Computed values

PET-OMAD-S (machine-learned potential) gives monoclinic SnGe<sub>2</sub>N<sub>4</sub> (P2<sub>1</sub>/m, monoclinic) a cell volume of 192.3 Å³ and a number of atoms in the cell of 14. r²SCAN gives cubic CaIn<sub>2</sub> (Fd-3m, cubic) a conventional cell volume (24 atoms) of 642.0 Å³. r2SCAN+SOC predicts that orthorhombic LaAgAuSi<sub>2</sub> (F222, orthorhombic) has a unit cell volume of 390.7 Å³ and a number of formula units Z of 4. r²SCAN predicts that Y4C2Te (Cmcm) has a unit cell volume (28 atoms) of 605.4 Å³. r2SCAN+D3(BJ) gives trigonal aluminum selenide (P3m1, trigonal) a unit-cell volume of 114.0 Å³ and a number of atoms in the cell of 5. r²SCAN predicts that perovskite CaRhO<sub>3</sub> has a volume of the conventional unit cell (20 atoms) of 225.2 Å³. GGA-PBEsol predicts that rhombohedral YIn<sub>3</sub>N<sub>4</sub> (R-3m, rhombohedral) has a cell volume (hexagonal axes, Z = 3) of 311.8 Å³. r²SCAN gives ReAlPb (P4/nmm) a cell volume (6 atoms) of 116.6 Å³. GGA-PBEsol gives CsAg2I3 (Cmcm) a unit cell volume (Z = 4) of 924.5 Å³ and a volume per atom of 38.52 Å³. r²SCAN predicts that rhombohedral Ca<sub>3</sub>ZnAl<sub>6</sub>O<sub>13</sub> (R3m, rhombohedral) has a unit cell volume (hexagonal axes) of 972.9 Å³ and a number of formula units Z of 3. r²SCAN predicts that triclinic Co<sub>4</sub>Ni<sub>7</sub>Rh (P-1, triclinic) has a volume of the conventional unit cell (Z = 1) of 131.0 Å³. r²SCAN gives rhombohedral Sc<sub>3</sub>AuZn<sub>8</sub> (R3m, rhombohedral) a unit cell volume (hexagonal axes) of 576.4 Å³ and a number of formula units Z of 3. MACE-MPA-0+D3(BJ) (machine-learned potential) gives LuAl3O6 (R3) a unit cell volume (hexagonal axes) of 286.6 Å³, a number of atoms in the cell of 30 and a volume per atom of 9.553 Å³. r2SCAN+U predicts that monoclinic K<sub>3</sub>MnF<sub>6</sub> (P2<sub>1</sub>/c, monoclinic) has a volume of the conventional unit cell (20 atoms) of 329.4 Å³ and a volume per atom of 16.47 Å³. MS2 gives trigonal KGaPH (P3m1, trigonal) a unit cell volume (4 atoms) of 80.78 Å³. MACE-MPA-0 (machine-learned potential) gives tetragonal Co<sub>2</sub>NiAl<sub>3</sub> (P4/mmm, tetragonal) a unit cell volume of 70.30 Å³ and a number of atoms in the cell of 6. PBEsol+U predicts that PbCu2Dy (Fm-3m, no. 225) has a volume of the unit cell (Z = 4) of 294.6 Å³. GGA-PBEsol predicts that SrPtSi3 (Fmm2) has a unit cell volume (20 atoms) of 363.2 Å³ and a volume per atom of 18.16 Å³. PET-OMat-S (machine-learned potential) gives monoclinic Pb<sub>3</sub>SnS<sub>4</sub> (C2/m, monoclinic) a conventional cell volume (16 atoms) of 424.3 Å³. r²SCAN predicts that CaAg2 (I4/mmm) has a unit cell volume (Z = 2) of 132.0 Å³. r2SCAN+rVV10 predicts that half-Heusler YNiSb has a unit cell volume (12 atoms) of 250.8 Å³. r2SCAN+rVV10 gives tetragonal NaCaMgCo<sub>2</sub>Ge<sub>2</sub> (P4/nmm, tetragonal) a volume of the conventional unit cell (Z = 2) of 281.8 Å³ and a volume per atom of 20.13 Å³. r2SCAN+rVV10 predicts that monoclinic Cs<sub>2</sub>PdPt<sub>2</sub>O<sub>4</sub> (C2/m, monoclinic) has a unit-cell volume of 363.6 Å³, a number of atoms in the cell of 18 and a volume per atom of 20.20 Å³. r²SCAN gives orthorhombic Ni<sub>2</sub>Ir (Immm, orthorhombic) a cell volume of 72.00 Å³, a number of atoms in the cell of 6 and a volume per atom of 12.00 Å³. r2SCAN+D4 predicts that tetragonal CHP (I4mm, tetragonal) has a volume of the conventional unit cell of 117.4 Å³ and a number of formula units Z of 2. MACE-MPA-0 (machine-learned potential) gives ZrTi3N4 (Cmmm) a volume of the unit cell of 164.4 Å³ and a number of atoms in the cell of 16. GGA-PBEsol gives monoclinic VMoWS<sub>4</sub> (Cm, monoclinic) (remark: not the ground state) a unit-cell volume (14 atoms) of 214.2 Å³. r²SCAN predicts that BeZnGe2As4 (I-4) has a unit-cell volume of 337.9 Å³, a number of atoms in the cell of 16 and a volume per atom of 21.12 Å³. rigid-ion Morse (force field) predicts that rutile SnO2 (P42/mnm) has a cell volume of 71.80 Å³ and a number of formula units Z of 2. GGA-PBEsol predicts that Mo3IrN (Pm-3m) has a unit-cell volume of 66.16 Å³, a number of atoms in the cell of 5 and a volume per atom of 13.23 Å³. r²SCAN gives tetragonal Ta<sub>3</sub>Mn<sub>2</sub>Fe<sub>2</sub>As (P4mm, tetragonal) a conventional cell volume of 109.1 Å³ and a number of formula units Z of 1. SevenNet-0 (machine-learned potential) predicts that orthorhombic PtNiSi<sub>2</sub> (Pmn2<sub>1</sub>, orthorhombic) has a unit cell volume (Z = 2) of 110.3 Å³.